First-principles data

formula  symmetry  system  method  remark  result
tetragonal barium magnesium tin silicide Ba2Mg2SnSi  #99  -  r2SCAN  -  Ba 5d partial density of states at the Fermi level per eV per Ba atom 0.086; Sn 5s partial density of states at the Fermi level per eV per Sn atom 0.001; Sn 5p partial density of states at the Fermi level per eV per Sn atom 0.18; Si 3p partial density of states at the Fermi level per eV per Si atom 0.13
K2TiSnO4  Pmmn  -  r2SCAN  -  E_form -2.30 eV per atom
BPH4  P31  (11-20) surface  r2SCAN+rVV10  -  surface energy γ 0.09 J m⁻²
triclinic C10H12O14Y2  #2  hole-type charge carriers  HSE06 + SOC  The holes are so heavy that they may hop rather than move in bands, which the calculation assumes  thermopower at 300 K for a doping level of 1e+18 cm⁻³ 678 uV/K; thermopower at 300 K for a doping level of 1e+19 cm⁻³ 479 uV/K; thermopower at 300 K for a doping level of 1e+20 cm⁻³ 282 uV/K; thermopower at 300 K for a doping level of 1e+21 cm⁻³ 88 uV/K
rhombohedral AlAsO3  #148  -  r2SCAN  -  bulk modulus B0 43 GPa
tetragonal barium zinc silver germanide BaZn2AgGe  #107  at the lattice parameters of BaMg2AgGe  HSE06  -  calculated bandgap 0.00 eV
cubic Hf-Ti-Cu-Zn compound HfTiCuZn  #216  -  r2SCAN  -  Zn 3d orbital occupancy per atom 9.9; occupied Zn 3d band center relative to the Fermi level -7.40 eV
orthorhombic beryllium zinc sulfide BeZnS2  #31  -  SG4  -  average high-frequency dielectric constant 5.781; polarization-averaged long-wavelength refractive index 2.404
CaAgSn2  Cmcm  -  r2SCAN  -  avg. Bader charge (Ca) 1.44 e; avg. Bader charge (Ag) -0.63 e; avg. Bader charge (Sn) -0.40 e
MgHfPt2Al2  P-3m1  -  r2SCAN  -  aluminum electric field gradient (Vzz) 4.37 ×10²¹ V/m²; ηQ(Al) 0.00; size of the Al NMR quadrupolar coupling CQ 15.5 MHz; highest ν_NQR(Al) 4.64 MHz
rhombohedral Ca-Pd-Sn compound Ca2Pd3Sn2  #160  -  r2SCAN  -  CIE 1976 lightness 73; CIE a* -8; CIELAB yellow-blue coordinate b* 2; C* value in CIELAB color space 8
AgCr2Te4  Fd-3m  -  r2SCAN + SOC  -  silver orbital moment m_orb for S ∥ a 0.005 μB; chromium orbital moment m_orb for S ∥ a 0.007 μB; tellurium orbital moment m_orb for S ∥ a 0.004 μB